mayenite electride (C12A7:e-) by r2SCAN => electric field gradient Vzz at Ca -4.73 ×10²¹ V/m², EFG asymmetry (Ca) 0.95, absolute value of the nuclear quadrupole coupling constant of calcium 4.67 MHz, Ca NQR frequency ν_NQR (highest line) 0.902 MHz
Tl2GeTeO6 (space group R3) by r²SCAN+rVV10 => electric field gradient Vzz at Ge 1.36 ×10²¹ V/m², EFG asymmetry (Ge) 0.00, absolute value of the nuclear quadrupole coupling constant of germanium 6.46 MHz, Ge NQR frequency ν_NQR (highest line) 1.08 MHz, electric field gradient Vzz at Te 3.49 ×10²¹ V/m², EFG asymmetry (Te) 0.00
Sr3Pd2Cu3 (space group Cmcm) by r2SCAN => electric field gradient Vzz at Pd 6.72 ×10²¹ V/m², EFG asymmetry (Pd) 0.43, absolute value of the nuclear quadrupole coupling constant of palladium 107 MHz, Pd NQR frequency ν_NQR (highest line) 31.1 MHz
K2LaUS4 (space group P2/m) by r²SCAN+rVV10 => electric field gradient Vzz at La 6.01 ×10²¹ V/m², EFG asymmetry (La) 0.11, absolute value of the nuclear quadrupole coupling constant of lanthanum 29.9 MHz, La NQR frequency ν_NQR (highest line) 6.41 MHz
Mg8RuPt2 (space group Immm) by r2SCAN => electric field gradient Vzz at Ru -5.90 ×10²¹ V/m², absolute value of the nuclear quadrupole coupling constant of ruthenium 65.7 MHz, Ru NQR frequency ν_NQR (highest line) 19.5 MHz
Y6MgSe8 (space group Fm-3m) by r²SCAN+rVV10 => electric field gradient Vzz at Y -0.60 ×10²¹ V/m², EFG asymmetry (Y) 0.37, electric field gradient Vzz at Mg 0.00 ×10²¹ V/m²
FrRbI2 (space group R-3m) by r²SCAN+rVV10 => electric field gradient Vzz at Fr -5.88 ×10²¹ V/m², EFG asymmetry (Fr) 0.00, electric field gradient Vzz at Rb 0.79 ×10²¹ V/m², EFG asymmetry (Rb) 0.00, absolute value of the nuclear quadrupole coupling constant of rubidium 2.56 MHz, Rb NQR frequency ν_NQR (highest line) 1.28 MHz
Ba2Ca2Bi2S (space group I4/mmm) by r²SCAN+rVV10 => electric field gradient Vzz at S 1.65 ×10²¹ V/m², EFG asymmetry (S) 0.00, absolute value of the nuclear quadrupole coupling constant of sulfur 2.77 MHz, S NQR frequency ν_NQR (highest line) 1.39 MHz
YInTe2 (space group R-3m) by r²SCAN+rVV10 => electric field gradient Vzz at Y -0.64 ×10²¹ V/m², EFG asymmetry (Y) 0.00, electric field gradient Vzz at In -0.95 ×10²¹ V/m², EFG asymmetry (In) 0.00, absolute value of the nuclear quadrupole coupling constant of indium 17.8 MHz, In NQR frequency ν_NQR (highest line) 2.96 MHz
Ca2MnIr4Ga3 (space group P-4m2) by r2SCAN => electric field gradient Vzz at Ca -0.11 ×10²¹ V/m², EFG asymmetry (Ca) 0.78, absolute value of the nuclear quadrupole coupling constant of calcium 0.106 MHz, Ca NQR frequency ν_NQR (highest line) 0.021 MHz, EFG asymmetry (Mn) 0.00
NiCu2Zn (space group P4/mmm) by r2SCAN => electric field gradient Vzz at Ni -2.32 ×10²¹ V/m², EFG asymmetry (Ni) 0.00, absolute value of the nuclear quadrupole coupling constant of nickel 9.09 MHz, Ni NQR frequency ν_NQR (highest line) 4.55 MHz, electric field gradient Vzz at Cu 2.84 ×10²¹ V/m², EFG asymmetry (Cu) 0.86
V6FeCo (space group Pm-3) by r2SCAN => electric field gradient Vzz at V 4.05 ×10²¹ V/m², EFG asymmetry (V) 0.22, absolute value of the nuclear quadrupole coupling constant of vanadium 5.09 MHz, V NQR frequency ν_NQR (highest line) 1.09 MHz, electric field gradient Vzz at Fe 0.00 ×10²¹ V/m², electric field gradient Vzz at Co 0.00 ×10²¹ V/m²
BaMn2Ge2 (space group I4/mmm) by r2SCAN => electric field gradient Vzz at Ba 0.76 ×10²¹ V/m², EFG asymmetry (Ba) 0.00, absolute value of the nuclear quadrupole coupling constant of barium 4.34 MHz, Ba NQR frequency ν_NQR (highest line) 2.17 MHz, electric field gradient Vzz at Mn 1.33 ×10²¹ V/m², EFG asymmetry (Mn) 0.00
MgCd3Te4 (space group P-43m) by r²SCAN+rVV10 => electric field gradient Vzz at Mg 0.00 ×10²¹ V/m², electric field gradient Vzz at Cd 0.51 ×10²¹ V/m², EFG asymmetry (Cd) 0.00, electric field gradient Vzz at Te -9.21 ×10²¹ V/m², EFG asymmetry (Te) 0.00
La2Pd2Ge (space group C2/c) by r2SCAN => electric field gradient Vzz at La 8.03 ×10²¹ V/m², EFG asymmetry (La) 0.67, absolute value of the nuclear quadrupole coupling constant of lanthanum 40.0 MHz, La NQR frequency ν_NQR (highest line) 8.17 MHz, electric field gradient Vzz at Pd 22.2 ×10²¹ V/m², EFG asymmetry (Pd) 0.11
La5Co2Te2 (space group Cmcm) by r²SCAN+rVV10 => electric field gradient Vzz at Te 3.50 ×10²¹ V/m², EFG asymmetry (Te) 0.64
Mg2AgGa3 (space group Pmm2) by r2SCAN => electric field gradient Vzz at Ag 7.56 ×10²¹ V/m², EFG asymmetry (Ag) 0.11
TiPt2Cu2 (space group C2/m) by r2SCAN => electric field gradient Vzz at Ti 3.79 ×10²¹ V/m², EFG asymmetry (Ti) 0.12, absolute value of the nuclear quadrupole coupling constant of titanium 22.6 MHz, Ti NQR frequency ν_NQR (highest line) 4.84 MHz, electric field gradient Vzz at Cu 1.31 ×10²¹ V/m², EFG asymmetry (Cu) 0.85
ScMn5Al7 (space group Imm2) by r2SCAN => electric field gradient Vzz at Sc 1.23 ×10²¹ V/m², EFG asymmetry (Sc) 0.05, absolute value of the nuclear quadrupole coupling constant of scandium 6.53 MHz, Sc NQR frequency ν_NQR (highest line) 1.40 MHz
KCaCu2Cl6 (space group P-1) by r²SCAN+U+rVV10 => electric field gradient Vzz at K 0.96 ×10²¹ V/m², EFG asymmetry (K) 0.57, absolute value of the nuclear quadrupole coupling constant of potassium 1.40 MHz, K NQR frequency ν_NQR (highest line) 0.739 MHz, electric field gradient Vzz at Ca 0.79 ×10²¹ V/m², EFG asymmetry (Ca) 0.17
IrPdB (space group P2_1/m) by r2SCAN => electric field gradient Vzz at Pd 3.11 ×10²¹ V/m², absolute value of the nuclear quadrupole coupling constant of palladium 49.6 MHz, Pd NQR frequency ν_NQR (highest line) 13.7 MHz, electric field gradient Vzz at B 0.56 ×10²¹ V/m², EFG asymmetry (B) 0.77
Sc3Cu2Zn7 (space group R-3m) by r2SCAN => electric field gradient Vzz at Cu -1.44 ×10²¹ V/m², EFG asymmetry (Cu) 0.00, absolute value of the nuclear quadrupole coupling constant of copper 7.67 MHz, Cu NQR frequency ν_NQR (highest line) 3.84 MHz
Pt8In2Sb (space group P4/mmm) by r2SCAN => electric field gradient Vzz at In -0.38 ×10²¹ V/m², EFG asymmetry (In) 0.00, absolute value of the nuclear quadrupole coupling constant of indium 7.18 MHz, In NQR frequency ν_NQR (highest line) 1.20 MHz
strontium trisulfide (space group P-42_1m) by r2SCAN => electric field gradient Vzz at Sr -1.57 ×10²¹ V/m², EFG asymmetry (Sr) 0.00, absolute value of the nuclear quadrupole coupling constant of strontium 11.6 MHz, Sr NQR frequency ν_NQR (highest line) 1.93 MHz
Rb2CdI2Cl2 (space group Ama2) by r²SCAN+rVV10 => electric field gradient Vzz at Cd 1.42 ×10²¹ V/m², EFG asymmetry (Cd) 0.07, electric field gradient Vzz at I 31.6 ×10²¹ V/m², EFG asymmetry (I) 0.11, absolute value of the nuclear quadrupole coupling constant of iodine 526 MHz, I NQR frequency ν_NQR (highest line) 157 MHz
GaMoO4F (space group P4/nmm) by r2SCAN => electric field gradient Vzz at Ga 6.61 ×10²¹ V/m², EFG asymmetry (Ga) 0.00, absolute value of the nuclear quadrupole coupling constant of gallium 27.3 MHz, Ga NQR frequency ν_NQR (highest line) 13.7 MHz, electric field gradient Vzz at Mo 8.07 ×10²¹ V/m², EFG asymmetry (Mo) 0.00
Ca2Zn3AlGe4 (space group P-4m2) by r2SCAN => electric field gradient Vzz at Ca 0.49 ×10²¹ V/m², EFG asymmetry (Ca) 0.06, absolute value of the nuclear quadrupole coupling constant of calcium 0.488 MHz, Ca NQR frequency ν_NQR (highest line) 0.104 MHz, electric field gradient Vzz at Al -1.28 ×10²¹ V/m², EFG asymmetry (Al) 0.00
ZnNiTiO(PO4)2 (space group Pnma) by r²SCAN+U => electric field gradient Vzz at Zn 7.33 ×10²¹ V/m², EFG asymmetry (Zn) 0.16, absolute value of the nuclear quadrupole coupling constant of zinc 21.6 MHz, Zn NQR frequency ν_NQR (highest line) 6.46 MHz, electric field gradient Vzz at Ni 3.00 ×10²¹ V/m², EFG asymmetry (Ni) 0.79
ScAg4In (space group P6/mmm) by r2SCAN => electric field gradient Vzz at Sc -2.58 ×10²¹ V/m², EFG asymmetry (Sc) 0.00, absolute value of the nuclear quadrupole coupling constant of scandium 13.7 MHz, Sc NQR frequency ν_NQR (highest line) 2.94 MHz, electric field gradient Vzz at Ag 4.04 ×10²¹ V/m², EFG asymmetry (Ag) 0.00
Y2NiRh3Ge4 (space group P-4m2) by r2SCAN => electric field gradient Vzz at Y 3.50 ×10²¹ V/m², EFG asymmetry (Y) 0.21, electric field gradient Vzz at Ni -1.69 ×10²¹ V/m², EFG asymmetry (Ni) 0.00, absolute value of the nuclear quadrupole coupling constant of nickel 6.60 MHz, Ni NQR frequency ν_NQR (highest line) 3.30 MHz
Ba6AuSe2I3 (space group C2/m) by r²SCAN+rVV10 => electric field gradient Vzz at Se 2.05 ×10²¹ V/m², EFG asymmetry (Se) 0.03
Ca2Rh5AgB2 (space group P4/mbm) by r2SCAN => electric field gradient Vzz at B 0.45 ×10²¹ V/m², EFG asymmetry (B) 0.06, absolute value of the nuclear quadrupole coupling constant of boron 0.444 MHz, B NQR frequency ν_NQR (highest line) 0.222 MHz